r²SCAN+rVV10 gives Cs3Sm2AcTe6 in C2/m a unit cell volume (24 atoms) of 1007 Å³ and a volume per atom of 41.94 Å³.
DFT (r2SCAN) predicts that MnBe2C2 in P-3m1 has a cell volume V (5 atoms) of 37.80 Å³ and a volume per atom of 7.560 Å³.
PET-OMAD-S (machine-learned potential) gives Sc5PdSn4 in P4/mmm a cell volume V (10 atoms) of 209.6 Å³.
r²SCAN+rVV10 gives β-GaS in P63/mmc a cell volume (8 atoms) of 172.2 Å³.
DFT (r2SCAN) gives NaPt2S3 in P63mc a unit cell volume of 493.2 Å³ and a number of formula units Z of 4.
SevenNet-l3i5 (machine-learned potential) predicts that Be2ZnBr6 in C222 has a unit cell volume (Z = 2) of 640.4 Å³ and a volume per atom of 35.58 Å³.
DFT (PBEsol) predicts that TiPdTe2S2 in P2/m has a unit cell volume (Z = 1) of 127.6 Å³.
rVV10 gives C16H4F6P2Se2 in P-1 a volume of the unit cell of 380.6 Å³ and a number of formula units Z of 1.
r²SCAN+rVV10 gives ZrGa2 in Cmmm a cell volume V (Z = 4) of 210.2 Å³.
DFT (PBEsol) gives Cs6AgAuSe2 in P-6m2 a volume of the unit cell of 540.9 Å³, a number of atoms in the cell of 10 and a volume per atom of 54.09 Å³.
SevenNet-l3i5 (machine-learned potential) predicts that Ga3AlP3Sb in Cm has a cell volume V of 363.4 Å³ and a number of atoms in the cell of 16.
HSE06+D3 predicts that Lu2Te3 in R-3m has a conventional cell volume (hexagonal axes) of 464.5 Å³ and a number of formula units Z of 3.